{"formula": "Sr2Ni8P", "sg": "Amm2, No. 38", "xc": "DFT (r2SCAN)", "E_form [eV/atom]": -0.18}
{"formula": "Ru3O5(OH)", "sg": "Pmn21, No. 31", "xc": "DFT (r2SCAN)", "E_form [eV/atom]": -1.11}
{"formula": "SrMnO2I", "sg": "Cmcm, No. 63", "xc": "r²SCAN+U", "E_form [eV/atom]": -2.31}
{"formula": "BaZnAlGa2", "sg": "Imm2", "xc": "DFT (PBEsol)", "E_form [eV/atom]": -0.39}
{"formula": "TaNbN2", "sg": "P-6m2", "xc": "DFT (r2SCAN)", "E_form [eV/atom]": -1.37}
{"formula": "antifluorite Be2B", "experiment": "formation enthalpy -16.7 kcal/mol (298 K)", "xc": "HSE06+D3", "E_form [eV/atom]": 0.11}
{"formula": "Au2AgIn2Sn", "sg": "P-4m2, No. 115", "xc": "hybrid DFT (HSE06)", "E_form [eV/atom]": -0.15}
{"formula": "Pt4GeSi", "sg": "P4/mmm", "xc": "DFT (r2SCAN)", "E_form [eV/atom]": -0.60}
{"formula": "MoNi2Ru", "sg": "P4/mmm", "xc": "DFT (LDA)", "E_form [eV/atom]": 0.08}
{"formula": "Ti4PdZn3", "sg": "Pmma, No. 51", "xc": "DFT (r2SCAN)", "E_form [eV/atom]": -0.31}
{"formula": "Pd12CuIn3", "sg": "P4/mmm, No. 123", "xc": "DFT (r2SCAN)", "E_form [eV/atom]": -0.36}
{"formula": "Ba3Ti3O8", "sg": "C2/m", "xc": "hybrid DFT (HSE06)", "E_form [eV/atom]": -3.07}